Q: What does DFT-r2SCAN give for half-Heusler TiPdSn (F-43m)?
A: The electron effective mass is 1.00 electron masses.

Task: estimate the DFT-r2SCAN result for the (001) face of lanthanum niobium oxide (LaNb4O6) (P4/mmm).
Answer: work function 2.40 eV